{"formula": "potassium cadmium oxide (K4CdO3)", "sg": "Cc", "xc": "r²SCAN with spin–orbit coupling", "hole-band spin splitting [meV]": 3, "CB spin splitting [meV]": 0.00}
{"formula": "potassium thallium mercury bromide (K2Tl2HgBr6)", "sg": "C2/m", "xc": "r²SCAN with spin–orbit coupling", "hole-band spin splitting [meV]": 0.00, "coefficient α of the SOC-induced valence-band spin splitting [eV Å]": 0.00, "CB spin splitting [meV]": 0.00, "spin-splitting parameter α of the conduction band [eV Å]": 0.00}
{"formula": "CdAlSbS", "sg": "R3m", "xc": "r²SCAN with spin–orbit coupling", "hole-band spin splitting [meV]": 0.00, "CB spin splitting [meV]": 1, "spin-splitting parameter α of the conduction band [eV Å]": 0.16}
{"formula": "rubidium magnesium cadmium antimonide (RbMg3CdSb3)", "sg": "Pmm2", "xc": "r²SCAN with spin–orbit coupling", "hole-band spin splitting [meV]": 15, "CB spin splitting [meV]": 0.00, "spin-splitting parameter α of the conduction band [eV Å]": 0.29}
{"formula": "AgCs5PoO2", "sg": "P4/mmm", "xc": "r²SCAN with spin–orbit coupling", "hole-band spin splitting [meV]": 0.00, "coefficient α of the SOC-induced valence-band spin splitting [eV Å]": 0.00, "CB spin splitting [meV]": 0.00, "spin-splitting parameter α of the conduction band [eV Å]": 0.00}
{"formula": "bismuth gallium telluride (BiGaTe)", "sg": "Cm", "xc": "r²SCAN with spin–orbit coupling", "hole-band spin splitting [meV]": 97, "coefficient α of the SOC-induced valence-band spin splitting [eV Å]": 1.3, "CB spin splitting [meV]": 300}
{"formula": "RhP3O9", "sg": "P-1", "xc": "r²SCAN with spin–orbit coupling", "hole-band spin splitting [meV]": 0.00, "coefficient α of the SOC-induced valence-band spin splitting [eV Å]": 0.00, "CB spin splitting [meV]": 0.00, "spin-splitting parameter α of the conduction band [eV Å]": 0.00}
{"formula": "barium aluminum oxide (Ba2Al2O5)", "sg": "Imma", "xc": "r²SCAN with spin–orbit coupling", "hole-band spin splitting [meV]": 0.00, "coefficient α of the SOC-induced valence-band spin splitting [eV Å]": 0.00, "CB spin splitting [meV]": 0.00, "spin-splitting parameter α of the conduction band [eV Å]": 0.00}
{"formula": "C11H11NO5", "sg": "P-1", "xc": "r²SCAN with spin–orbit coupling", "hole-band spin splitting [meV]": 0.00, "coefficient α of the SOC-induced valence-band spin splitting [eV Å]": 0.00, "CB spin splitting [meV]": 0.00, "spin-splitting parameter α of the conduction band [eV Å]": 0.00}
{"formula": "spinel MgIn2O4", "sg": "Fd-3m", "xc": "r²SCAN with spin–orbit coupling", "hole-band spin splitting [meV]": 0.00, "coefficient α of the SOC-induced valence-band spin splitting [eV Å]": 0.00, "CB spin splitting [meV]": 0.00, "spin-splitting parameter α of the conduction band [eV Å]": 0.00}
{"formula": "C16H10Fe4O12S4", "sg": "P-1", "xc": "r²SCAN with spin–orbit coupling", "hole-band spin splitting [meV]": 0.00, "coefficient α of the SOC-induced valence-band spin splitting [eV Å]": 0.00, "CB spin splitting [meV]": 0.00, "spin-splitting parameter α of the conduction band [eV Å]": 0.00}
{"formula": "KCuIF", "sg": "P3m1", "xc": "r²SCAN with spin–orbit coupling", "hole-band spin splitting [meV]": 0.00, "CB spin splitting [meV]": 0.00, "spin-splitting parameter α of the conduction band [eV Å]": 0.18}
{"formula": "C3H12F3N", "sg": "Pnma", "xc": "r²SCAN with spin–orbit coupling", "hole-band spin splitting [meV]": 0.00, "coefficient α of the SOC-induced valence-band spin splitting [eV Å]": 0.00, "CB spin splitting [meV]": 0.00, "spin-splitting parameter α of the conduction band [eV Å]": 0.00}
{"formula": "CrO3", "sg": "Pnma", "xc": "r²SCAN with spin–orbit coupling", "hole-band spin splitting [meV]": 0.00, "coefficient α of the SOC-induced valence-band spin splitting [eV Å]": 0.00, "CB spin splitting [meV]": 0.00, "spin-splitting parameter α of the conduction band [eV Å]": 0.00}
{"formula": "calcium yttrium silver selenide (Ca2YAgSe4)", "sg": "P2/m", "xc": "r²SCAN with spin–orbit coupling", "hole-band spin splitting [meV]": 0.00, "coefficient α of the SOC-induced valence-band spin splitting [eV Å]": 0.00, "CB spin splitting [meV]": 0.00, "spin-splitting parameter α of the conduction band [eV Å]": 0.00}
{"formula": "C5H4NO3PSn", "sg": "P21/c", "xc": "r²SCAN with spin–orbit coupling", "hole-band spin splitting [meV]": 0.00, "coefficient α of the SOC-induced valence-band spin splitting [eV Å]": 0.00, "CB spin splitting [meV]": 0.00, "spin-splitting parameter α of the conduction band [eV Å]": 0.00}
{"formula": "rubidium bismuth bromide (RbBiBr4)", "sg": "C2/c", "xc": "r²SCAN with spin–orbit coupling", "hole-band spin splitting [meV]": 0.00, "coefficient α of the SOC-induced valence-band spin splitting [eV Å]": 0.00, "CB spin splitting [meV]": 0.00, "spin-splitting parameter α of the conduction band [eV Å]": 0.00}
{"formula": "As2P", "sg": "Cm", "xc": "r²SCAN with spin–orbit coupling", "hole-band spin splitting [meV]": 4, "coefficient α of the SOC-induced valence-band spin splitting [eV Å]": 0.10, "CB spin splitting [meV]": 19}
{"formula": "strontium zirconium nitride (SrZrN2)", "sg": "I41/amd", "xc": "r²SCAN with spin–orbit coupling", "hole-band spin splitting [meV]": 0.00, "coefficient α of the SOC-induced valence-band spin splitting [eV Å]": 0.00, "CB spin splitting [meV]": 0.00, "spin-splitting parameter α of the conduction band [eV Å]": 0.00}
{"formula": "Li2TlBi intermetallic", "sg": "Fm-3m", "xc": "r²SCAN with spin–orbit coupling", "hole-band spin splitting [meV]": 0.00, "coefficient α of the SOC-induced valence-band spin splitting [eV Å]": 0.00, "CB spin splitting [meV]": 0.00, "spin-splitting parameter α of the conduction band [eV Å]": 0.00}
{"formula": "Cs4PdP2Se8", "sg": "P21/c", "xc": "r²SCAN with spin–orbit coupling", "hole-band spin splitting [meV]": 0.00, "coefficient α of the SOC-induced valence-band spin splitting [eV Å]": 0.00, "CB spin splitting [meV]": 0.00, "spin-splitting parameter α of the conduction band [eV Å]": 0.00}
{"formula": "KHgI3·H2O", "sg": "Pna21", "xc": "r²SCAN with spin–orbit coupling", "hole-band spin splitting [meV]": 4, "coefficient α of the SOC-induced valence-band spin splitting [eV Å]": 0.14, "CB spin splitting [meV]": 10, "spin-splitting parameter α of the conduction band [eV Å]": 0.33}
{"formula": "Ba2Mg2Sb2O", "sg": "P63/mmc", "xc": "r²SCAN with spin–orbit coupling", "hole-band spin splitting [meV]": 0.00, "coefficient α of the SOC-induced valence-band spin splitting [eV Å]": 0.00, "CB spin splitting [meV]": 0.00, "spin-splitting parameter α of the conduction band [eV Å]": 0.00}
{"formula": "sodium calcium indium phosphide (Na3Ca3InP4)", "sg": "P63mc", "xc": "r²SCAN with spin–orbit coupling", "hole-band spin splitting [meV]": 0.00, "CB spin splitting [meV]": 0.00}
{"formula": "InNaOSe", "sg": "Pmc21", "xc": "r²SCAN with spin–orbit coupling", "hole-band spin splitting [meV]": 14, "coefficient α of the SOC-induced valence-band spin splitting [eV Å]": 0.23, "CB spin splitting [meV]": 0.00, "spin-splitting parameter α of the conduction band [eV Å]": 0.12}
{"formula": "thallium scandium fluoride (TlSc2F7)", "sg": "Cmmm", "xc": "r²SCAN with spin–orbit coupling", "hole-band spin splitting [meV]": 0.00, "coefficient α of the SOC-induced valence-band spin splitting [eV Å]": 0.00, "CB spin splitting [meV]": 0.00, "spin-splitting parameter α of the conduction band [eV Å]": 0.00}
{"formula": "Sr2InTaO6", "sg": "I4/m", "xc": "r²SCAN with spin–orbit coupling", "hole-band spin splitting [meV]": 0.00, "coefficient α of the SOC-induced valence-band spin splitting [eV Å]": 0.00, "CB spin splitting [meV]": 0.00, "spin-splitting parameter α of the conduction band [eV Å]": 0.00}
{"formula": "InAu2AsSe4", "sg": "P1", "xc": "r²SCAN with spin–orbit coupling", "hole-band spin splitting [meV]": 110, "CB spin splitting [meV]": 67}
{"formula": "potassium niobium chloride (KNbCl6)", "sg": "C2/c", "xc": "r²SCAN with spin–orbit coupling", "hole-band spin splitting [meV]": 0.00, "coefficient α of the SOC-induced valence-band spin splitting [eV Å]": 0.00, "CB spin splitting [meV]": 0.00, "spin-splitting parameter α of the conduction band [eV Å]": 0.00}
{"formula": "Cs2CuSbBr6", "sg": "Fm-3m", "xc": "r²SCAN with spin–orbit coupling", "hole-band spin splitting [meV]": 0.00, "coefficient α of the SOC-induced valence-band spin splitting [eV Å]": 0.00, "CB spin splitting [meV]": 0.00, "spin-splitting parameter α of the conduction band [eV Å]": 0.00}
{"formula": "ZnAcSbO5", "sg": "C2/c", "xc": "r²SCAN with spin–orbit coupling", "hole-band spin splitting [meV]": 0.00, "coefficient α of the SOC-induced valence-band spin splitting [eV Å]": 0.00, "CB spin splitting [meV]": 0.00, "spin-splitting parameter α of the conduction band [eV Å]": 0.00}
{"formula": "Ba2LaGaSe5", "sg": "Cmc21", "xc": "r²SCAN with spin–orbit coupling", "hole-band spin splitting [meV]": 0.00, "coefficient α of the SOC-induced valence-band spin splitting [eV Å]": 0.09, "CB spin splitting [meV]": 0.00, "spin-splitting parameter α of the conduction band [eV Å]": 0.08}